| Compound | Symmetry | System | Functional | Remark | Result | measured |
|---|---|---|---|---|---|---|
| orthorhombic CsSbTeO6 | Imma | - | HSE06 | - | computed lowest direct bandgap 3.12 eV | - |
| orthorhombic LuBi3O4Cl4 | Amm2 | - | HSE06 | - | computed lowest direct bandgap 3.85 eV | - |
| rhombohedral La2Co5 | R-3m | double counting: fixed, kelvin: 600 | PBEsol+DMFT at 600 K with a fixed double counting, paramagnetic | - | DMFT spectral gap in the paramagnetic state 0.0 eV; effective mass enhancement from dynamical mean-field theory 2.2; Sommerfeld parameter γ per f.u. in dynamical mean-field theory (DMFT) 108.0 mJ/(mol K²); DMFT long-time local moment along one axis in the paramagnetic state, maximum over sites 0.9 μB; largest instantaneous local magnetic moment along one axis from DMFT 1.62 μB | - |
| cubic BaPt2 | Fd-3m | - | PET-OMAD-S (machine-learned potential) | - | mean atomic volume 20.6 Å^3/atom | - |
| Cs2P4S11 | P1 | - | r2SCAN+rVV10 | - | ρ_calc 2.80 g/cm³; energy relative to competing phases 33 meV atom⁻¹; cohesive energy 3.47 eV atom⁻¹ | - |
| orthorhombic NaAlSiTe4 | I222 | - | r2SCAN+rVV10 | - | net magnetization 0.00 Bohr magnetons per atom | - |
| cubic LiIrAl2 | Fm-3m | - | PBE | - | bulk modulus B_0 137 GPa | - |
| trigonal NiCoSe2 | P-3m1 | - | PBE | - | ρ_calc 7.58 g/cm³; energy relative to competing phases 123 meV atom⁻¹; cohesive energy 3.94 eV atom⁻¹; total DOS at the Fermi energy 0.94 per eV per atom | - |
| rhombohedral Pb2O3 | R-3 | - | r2SCAN with independent particles and r2SCAN's gap, where absorption reaches 1 per μm | by direct transitions alone, 0.36 eV above the indirect gap | optical absorption edge taken at α = 1 μm⁻¹ 2.39 eV | - |
| trigonal Sc2Pt2Sn | P3m1 | - | r2SCAN | - | ρ_calc 9.95 g/cm³; energy relative to competing phases 13 meV atom⁻¹; cohesive energy 5.71 eV atom⁻¹; total DOS at the Fermi energy 0.17 per eV per atom | - |
| cubic Pr3Au3Bi4 | I-43d | no spin | PBE | - | mean atomic volume 27.9 Å^3/atom | - |
| tetragonal Ba2TaNb4O9 | P4/mmm | - | PBEsol, quasi-harmonic to first order | - | PBEsol mean coefficient of linear thermal expansion (CLTE) between 300 and 1000 K 7.5 ppm/°C; average linear thermal expansion coefficient at room temperature (PBEsol) 6.5 ppm/°C; average Grüneisen parameter at room temperature (PBEsol) 1.46; α_V B_T (300 K, PBEsol) 3.70 MPa/K | - |
| hexagonal CsPtTl | P63/mmc | - | PBE | - | ρ_calc 7.94 g/cm³; energy relative to competing phases 16 meV atom⁻¹; cohesive energy 2.83 eV atom⁻¹; total DOS at the Fermi energy 0.39 per eV per atom | - |
| 6H-perovskite Ba3FeRu2O9 | - | - | r2SCAN | - | ρ_calc 6.71 g/cm³; energy relative to competing phases -33 meV atom⁻¹; cohesive energy 5.42 eV atom⁻¹; total DOS at the Fermi energy 0.20 per eV per atom | - |
| tetragonal ordered GaP0.5Sb0.5 | P-4m2 | on the lattice of Ga2PAs | PBE0 | - | computed band gap 1.62 eV | - |
| orthorhombic TiO2 | Pnma | (001) facet, 4.5 Å film | WC | doubtful: it includes the strain energy of another functional's geometry | surface energy γ 0.93 J/m² | TiO2 (rutile, P42/mnm): mean surface energy 2.2 J/m² (anhydrous surface) |
| BaCaSiO4 | P3m1 | - | r2SCAN | - | net magnetization 0.00 Bohr magnetons per atom | - |
| CuAu-ordered GaAlN2 | P-4m2 | -1% biaxial strain in the (001) plane | HSE06@PBE | - | computed band gap 4.22 eV | - |
| 1T-PtSSe | - | two-dimensional crystal, 1 layer | PBE+D3(BJ) | - | cleavage energy 0.64 J/m² | - |
| MgCN2 | R-3m | +2.4% biaxial strain in the (0001) plane, other dimensions held | BLYP | - | computed band gap 3.88 eV | - |
| hexagonal YbNiAl | P-62m | - | r2SCAN | - | ρ_calc 8.18 g/cm³; energy relative to competing phases 33 meV atom⁻¹; cohesive energy 3.90 eV atom⁻¹; total DOS at the Fermi energy 1.10 per eV per atom | - |
| ErAu4 | I4/m | - | r2SCAN | 4f moments left out | net magnetization 0.00 Bohr magnetons per atom | - |
| ScTi4Al8 | C2/m | - | r2SCAN | - | ρ_calc 3.47 g/cm³; energy relative to competing phases 134 meV atom⁻¹; cohesive energy 4.30 eV atom⁻¹; total DOS at the Fermi energy 0.46 per eV per atom | - |
| monoclinic CdNiF4 | P2/c | - | r2SCAN+U | - | net magnetization 0.00 Bohr magnetons per atom | - |